| Compound | Symmetry | Theory | Result |
|---|---|---|---|
| TaPd2Cu | Pmmn | DFT-r2SCAN | elastic constant C44 63.0 GPa; elastic constant C55 59.1 GPa; elastic constant C66 48.8 GPa |
| SrCa2Pd2Pt7 | R-3m | DFT-r2SCAN | elastic constant C11 250 GPa; elastic constant C12 110 GPa; elastic constant C13 96.9 GPa; elastic constant C33 264 GPa; elastic constant C44 53.4 GPa; elastic constant C14 11.4 GPa |
| BaPb(BO3)2 | R-3 | DFT-r2SCAN | elastic constant C15 -13.4 GPa |
| C10H9BrO5 | P-1 | r2SCAN+rVV10 | elastic constant C24 1.3 GPa; elastic constant C25 -0.8 GPa; elastic constant C26 -1.7 GPa; elastic constant C34 1.9 GPa; elastic constant C35 -6.4 GPa; elastic constant C36 3.2 GPa |
| Bi2S6O21 | P-1 | DFT-r2SCAN | elastic constant C11 62.7 GPa; elastic constant C12 22.8 GPa; elastic constant C13 17.1 GPa; elastic constant C22 79.9 GPa; elastic constant C23 28.7 GPa; elastic constant C33 41.9 GPa |
| C18H20N2NiO4 | P-1 | r2SCAN+rVV10 | elastic constant C44 6.7 GPa; elastic constant C55 3.6 GPa; elastic constant C66 9.8 GPa; elastic constant C14 1.3 GPa; elastic constant C15 -0.2 GPa; elastic constant C16 -7.2 GPa |
| C6H6BrN5 | P21 | r2SCAN+rVV10 | elastic constant C44 6.9 GPa; elastic constant C55 14.8 GPa; elastic constant C66 7.9 GPa; elastic constant C15 7.6 GPa; elastic constant C25 -1.6 GPa; elastic constant C35 7.9 GPa |
| SrNiZnGa | R3m | DFT-r2SCAN | elastic constant C11 147 GPa; elastic constant C12 53.1 GPa; elastic constant C13 21.4 GPa; elastic constant C33 93.7 GPa; elastic constant C44 12.5 GPa; elastic constant C14 0.9 GPa |
| Cu3Mo2O9 | P-1 | DFT-r2SCAN | elastic constant C45 -13.0 GPa; elastic constant C46 3.1 GPa; elastic constant C56 -0.2 GPa |
| DyFe3(BO3)4 | P3_121 | r2SCAN+U | elastic constant C11 322 GPa; elastic constant C12 148 GPa; elastic constant C13 99.7 GPa; elastic constant C33 211 GPa; elastic constant C44 57.9 GPa; elastic constant C14 21.7 GPa |
| Ba6Pt2Cu | C2/m | r2SCAN+rVV10 | elastic constant C11 17.8 GPa; elastic constant C12 10.8 GPa; elastic constant C13 10.7 GPa; elastic constant C22 30.0 GPa; elastic constant C23 7.7 GPa; elastic constant C33 20.7 GPa |
| Rh2O3(II)-type Fe2O3 | Pbcn | r2SCAN+U | elastic constant C11 332 GPa; elastic constant C12 162 GPa; elastic constant C13 153 GPa; elastic constant C22 363 GPa; elastic constant C23 131 GPa; elastic constant C33 345 GPa |
| dolomite-type MgSn(BO3)2 | - | DFT-r2SCAN | elastic constant C15 8.1 GPa |
| SrAgZn2 | R3m | DFT-r2SCAN | elastic constant C11 98.1 GPa; elastic constant C12 38.3 GPa; elastic constant C13 19.8 GPa; elastic constant C33 69.1 GPa; elastic constant C44 9.9 GPa; elastic constant C14 3.6 GPa |
| sodium tetrahydroxozincate | P2_1/c | DFT-r2SCAN | elastic constant C46 -2.1 GPa |
| Sr2PdPt3Si4 | P-4m2 | DFT-r2SCAN | elastic constant C11 195 GPa; elastic constant C12 64.7 GPa; elastic constant C13 103 GPa; elastic constant C33 172 GPa; elastic constant C44 65.7 GPa; elastic constant C66 26.4 GPa |
| Sr3MoN4 | C2/c | DFT-r2SCAN | elastic constant C44 31.8 GPa; elastic constant C55 33.0 GPa; elastic constant C66 15.4 GPa; elastic constant C15 6.2 GPa; elastic constant C25 -5.7 GPa; elastic constant C35 -7.8 GPa |
| BaMgS2 | Pnma | r2SCAN+rVV10 | elastic constant C11 71.7 GPa; elastic constant C12 25.1 GPa; elastic constant C13 25.4 GPa; elastic constant C22 101 GPa; elastic constant C23 38.1 GPa; elastic constant C33 81.2 GPa |
| ordered Ge0.25Si0.75O2 | P3_221 | DFT-r2SCAN | elastic constant C11 79.4 GPa; elastic constant C12 16.2 GPa; elastic constant C13 19.4 GPa; elastic constant C33 110 GPa; elastic constant C44 53.2 GPa; elastic constant C14 11.5 GPa |
| Sr7Au3 | P6_3mc | DFT-r2SCAN | elastic constant C11 36.1 GPa; elastic constant C12 20.6 GPa; elastic constant C13 15.4 GPa; elastic constant C33 32.4 GPa; elastic constant C44 7.3 GPa |
| NiIrSi2 | Pmc2_1 | DFT-r2SCAN | elastic constant C44 136 GPa; elastic constant C55 122 GPa; elastic constant C66 123 GPa |
| SrScAg2 | P4/mmm | DFT-r2SCAN | elastic constant C11 70.1 GPa; elastic constant C12 44.2 GPa; elastic constant C13 36.0 GPa; elastic constant C33 88.2 GPa; elastic constant C44 21.1 GPa; elastic constant C66 27.3 GPa |
| NaGdCl4 | P-1 | r2SCAN+rVV10 | elastic constant C44 11.3 GPa; elastic constant C55 14.2 GPa; elastic constant C66 15.8 GPa; elastic constant C14 -0.2 GPa; elastic constant C15 -3.0 GPa; elastic constant C16 -9.7 GPa |
| C34H44 | P-1 | r2SCAN+rVV10 | elastic constant C45 1.8 GPa; elastic constant C46 1.3 GPa; elastic constant C56 1.5 GPa |
| Sc2CoIn | P4/mmm | DFT-r2SCAN | elastic constant C11 143 GPa; elastic constant C12 42.8 GPa; elastic constant C13 67.9 GPa; elastic constant C33 120 GPa; elastic constant C44 71.7 GPa; elastic constant C66 63.3 GPa |
| Sc5Ge4 | C2/m | DFT-r2SCAN | elastic constant C44 87.5 GPa; elastic constant C55 47.1 GPa; elastic constant C66 66.0 GPa; elastic constant C15 -5.6 GPa; elastic constant C25 0.3 GPa; elastic constant C35 -6.7 GPa |
| Y4Fe4In | C2/m | DFT-r2SCAN | elastic constant C11 90.6 GPa; elastic constant C12 46.3 GPa; elastic constant C13 41.3 GPa; elastic constant C22 115 GPa; elastic constant C23 54.9 GPa; elastic constant C33 95.9 GPa |
| Ti2MnPt2CuAl2 | P-4m2 | DFT-r2SCAN | elastic constant C11 269 GPa; elastic constant C12 64.7 GPa; elastic constant C13 146 GPa; elastic constant C33 185 GPa; elastic constant C44 81.8 GPa; elastic constant C66 20.2 GPa |
| YZr4S8 | R-3m | DFT-r2SCAN | elastic constant C11 147 GPa; elastic constant C12 33.6 GPa; elastic constant C13 33.8 GPa; elastic constant C33 78.6 GPa; elastic constant C44 37.0 GPa; elastic constant C14 -12.9 GPa |
| double perovskite Gd2MgIrO6 | - | DFT-r2SCAN | elastic constant C11 249 GPa; elastic constant C12 167 GPa; elastic constant C13 111 GPa; elastic constant C22 281 GPa; elastic constant C23 127 GPa; elastic constant C33 285 GPa |
| LaNiIrSn2 | P4/nmm | DFT-r2SCAN | elastic constant C11 193 GPa; elastic constant C12 72.0 GPa; elastic constant C13 89.2 GPa; elastic constant C33 173 GPa; elastic constant C44 55.3 GPa; elastic constant C66 58.3 GPa |
| Bi4CoFe3O12 | P1 | r2SCAN+U | elastic constant C24 -29.7 GPa; elastic constant C25 15.2 GPa; elastic constant C26 17.4 GPa; elastic constant C34 -8.1 GPa; elastic constant C35 14.2 GPa; elastic constant C36 20.8 GPa |